orthorhombic Al4Au5Ag (Immm) by r2SCAN meta-GGA → imaginary part of the dielectric constant due to interband transitions at 3 eV 9.4, imaginary part of the dielectric constant due to interband transitions at 5 eV 4.6
tetragonal GeB5As4 (I-4) by r2SCAN meta-GGA → bulk modulus 137 GPa
hexagonal GaPt5 (P-62m) by optB86b-vdW → formation enthalpy -0.20 eV/atom
orthorhombic MnZr3 (Cmcm) by r2SCAN meta-GGA → DOS(E_F) 1.08 per eV per atom
tetragonal lithium hexafluorostannate(001) surface (P42/mnm), 18.4 Å slab by HSE06 hybrid DFT → surface EA 2.62 eV
Zn3Cu2Au4, (001)-oriented film, about 12 Å thick, orientation given in the ordered crystal's axes, with cadmium in place of the outermost gold by BEEF-vdW → work function φ 4.27 eV
rhombohedral Sn2PbSrO6 (R3), uniaxial strain ∥ [0001]: +1.6% by GGA-PBEsol → wavenumber of the lowest-lying optical phonon at the Brillouin zone centre (negative if imaginary) 87.90 cm^-1, mean electronic dielectric constant ε_∞ 4.732, orientationally averaged refractive index in the long-wavelength limit 2.175, optical anisotropy Δn (n_e − n_o) -0.016
tetragonal Rh3RuHf4(100) surface (I4/mmm), 11.3 Å slab by DFT-LDA → electronic density of states near the Fermi level (within about 0.2 eV) 0.611 states/eV per atom
orthorhombic Cu6Pd6La (Immm) by r²SCAN, for the best-conducting or the mean polarisation (remark: above a zero of ε1 at 2.31 eV that is too damped to count) → ħω_p of the lowest plasmon (most conductive polarisation or polarisation average) 7.96 eV
tetragonal SnZn2GeN4 (I-4), p-type carriers by r²SCAN + spin-orbit coupling (remark: The undoped crystal's own electrons and holes change the coefficient by 10 μV/K or more up to 10¹⁸ per cm³ at 900 K, and the second set's often at heavier doping and lower temperature too. Those values hang on the gap, and on giving electrons and holes the same relaxation time. r2SCAN usually makes a gap too narrow. HSE06 gives these bands a gap of 2.03 eV) → Seebeck coefficient α for a doping density of 1e+18/cm³ at 900 K 772 μV/K, Seebeck coefficient α for a doping density of 1e+19/cm³ at 900 K 602 μV/K, Seebeck coefficient α for a doping density of 1e+20/cm³ at 900 K 404 μV/K, Seebeck coefficient α for a doping density of 1e+21/cm³ at 900 K 212 μV/K
hexagonal SrAgCO3F (P-6m2) by GGA-PBEsol → wavenumber of the lowest-lying optical phonon at the Brillouin zone centre (negative if imaginary) -108.6 cm^-1
ZnAlSbTe (R3m) by r²SCAN and r²SCAN+rVV10 → refractive index for light polarized perpendicular to the c axis 2.993, index of refraction for c-polarized light 3.024
cubic GaSm3C (Pm-3m) by r2SCAN meta-GGA → E_F-referenced center of mass of the occupied C 2p partial DOS -1.84 eV
tetragonal ZnAg2GeSe4 (I-4) by r²SCAN + spin-orbit coupling (remark: The undoped crystal's own electrons and holes change the coefficient by 10 μV/K or more up to 10¹⁹ per cm³ at 900 K, and the second set's often at heavier doping and lower temperature too. Those values, of which some even have their sign reversed, hang on the gap, and on giving electrons and holes the same relaxation time. r2SCAN usually makes a gap too narrow. HSE06 gives these bands a gap of 1.23 eV) → undoped conductivity σ divided by scattering time τ at 600 K 0.0071 ×10¹⁸ per Ω m s, undoped conductivity σ divided by scattering time τ at 900 K 0.12 ×10¹⁸ per Ω m s
monoclinic PaCa2NaSe4 (P2/m) by HSE06 hybrid DFT → theoretical E_gap 0.00 eV
orthorhombic MoNb2Sb (Ama2) by r2SCAN meta-GGA → zz component of the Mo electric-field-gradient tensor in its principal axis system -1.09 ×10²¹ V/m², electric field gradient asymmetry η at the molybdenum nucleus 0.51, Mo quadrupolar coupling constant C_Q (absolute value) 0.582 MHz, highest ν_NQR(Mo) 0.167 MHz, zz component of the Sb electric-field-gradient tensor in its principal axis system -2.64 ×10²¹ V/m², electric field gradient asymmetry η at the antimony nucleus 0.35
Tl2Ag2PuSe4 (C2/m) by r²SCAN+rVV10 → atomic volume 26.1 Å³ per atom
α-titanium nitride bromide, Nb_Ti by HSE06 hybrid DFT (remark: further charges may be stable) → transition level ε(+1/0) measured from the VBM 1.59 eV, transition level ε(+1/0) measured down from the CBM 0.01 eV
rhombohedral In2CuPd4Sr (R-3m) by r2SCAN meta-GGA → volume-normalised absorption cross-section of a small spherical particle in water over 400–700 nm 30 μm²/μm³, volume-normalised absorption cross-section of a small spherical particle in water over 700–1350 nm 5.4 μm²/μm³
Ni3Ir (Pmmn) by r2SCAN meta-GGA → number of 3d electrons per nickel atom in filled states 8.8, E_F-referenced center of mass of the occupied Ni 3d partial DOS -2.34 eV, number of 5d electrons per iridium atom in filled states 8.1, E_F-referenced center of mass of the occupied Ir 5d partial DOS -3.60 eV
C13H9ClO2 (P-1) by r²SCAN+rVV10 → nearest-neighbour bond length d(C–H) 1.08 angstrom, nearest-neighbour bond length d(C–O) 1.21 angstrom, d_NN(C–C) 1.38 angstrom, nearest-neighbour bond length d(C–Cl) 1.74 angstrom
CsCaInS3 (Cmcm) by HSE06 hybrid DFT → theoretical direct gap E_g^dir 3.07 eV, theoretical electronic band gap E_g with SOC included 3.06 eV
tetragonal InCuMg2 (I4/mmm) by r2SCAN meta-GGA → Cu quadrupolar coupling constant C_Q (absolute value) 4.99 MHz, highest ν_NQR(Cu) 2.49 MHz, zz component of the In electric-field-gradient tensor in its principal axis system -2.01 ×10²¹ V/m², electric field gradient asymmetry η at the indium nucleus 0.00, In quadrupolar coupling constant C_Q (absolute value) 37.5 MHz, highest ν_NQR(In) 6.25 MHz
hexagonal Ag3F4 (P63/m) by r2SCAN meta-GGA → magnetic ordering temperature in the mean-field approximation 215 K, Weiss temperature θ_W 155 K, magnon bandwidth 1650 meV
monoclinic SnCrCsSe4 (Pm) by r²SCAN+rVV10 → electron effective mass m_n* (density of states) 0.90 m₀, CB effective density of states at 300 K 2.1e+19 cm^-3, separation between the lowest conduction band and the next one of the same spin 1.11 eV, hole effective mass m_p* 1.0 m₀, density of states effective mass of holes 3.6 m₀, effective density of states in the valence band at 300 K 1.7e+20 cm^-3
orthorhombic CuBiLa2S5 (Pnma) by r²SCAN + spin-orbit coupling (remark: The undoped crystal's own electrons and holes change the coefficient by 10 μV/K or more up to 10¹⁸ per cm³ at 900 K, and the second set's often at heavier doping and lower temperature too. Those values hang on the gap, and on giving electrons and holes the same relaxation time. r2SCAN usually makes a gap too narrow. HSE06 gives these bands a gap of 1.56 eV) → intrinsic a-axis conductivity per unit relaxation time (σ_a/τ) at T = 600 K 0.00010 ×10¹⁸ per Ω m s, intrinsic a-axis conductivity per unit relaxation time (σ_a/τ) at T = 900 K 0.0059 ×10¹⁸ per Ω m s, σ_b/τ (undoped, 600 K) 0.00018 ×10¹⁸ per Ω m s, σ_b/τ (undoped, 900 K) 0.013 ×10¹⁸ per Ω m s, relaxation-time-normalized electrical conductivity of the undoped crystal parallel to the c axis at 600 K 4.1e-05 ×10¹⁸ per Ω m s, relaxation-time-normalized electrical conductivity of the undoped crystal parallel to the c axis at 900 K 0.0022 ×10¹⁸ per Ω m s
zinc-blende BeTe(110)/tetragonal MgSiAs2(110) by r²SCAN+rVV10 (remark: this method missed its lab check) → valence-band offset (BeTe minus MgSiAs2) 0.29 eV, conduction-band offset (BeTe minus MgSiAs2) 0.88 eV
α-Ta(110)/CaCu5-type ThIr5(10-10) stack by r²SCAN+rVV10 → work of separation W_sep 5.59 J/m2, closest atomic contact across the interface 2.39 angstrom, work function difference (Ta minus ThIr5) -0.69 eV
orthorhombic zinc chromate (Cmcm), mobile electrons by HSE06 + spin-orbit coupling → Seebeck coefficient α for a doping density of 1e+18/cm³ at 600 K -734 μV/K, Seebeck coefficient α for a doping density of 1e+19/cm³ at 600 K -536 μV/K, Seebeck coefficient α for a doping density of 1e+20/cm³ at 600 K -341 μV/K, Seebeck coefficient α for a doping density of 1e+21/cm³ at 600 K -167 μV/K
rhombohedral CaGa2O7B2 (R32) by r2SCAN meta-GGA → mean Bader basin volume V_Bader of Ca 12.1 Å^3, mean Bader basin volume V_Bader of Ga 9.0 Å^3, mean Bader basin volume V_Bader of B 1.7 Å^3, mean Bader basin volume V_Bader of O 17.1 Å^3
rhombohedral Fe6MnCr (R-3m) by r2SCAN meta-GGA (remark: metallic, and in good metals electrons carry most of the heat) → Debye temperature θ_D 419 K, minimum phonon thermal conductivity 1.2 W/(m·K)
tetragonal NbSrNO2 (P4mm) by PBEsol+DMFT → highest long-lived on-site d-electron moment in the paramagnetic (PM) phase 0.000 μ_B, largest unscreened (instantaneous) d-shell local moment 1.454 μ_B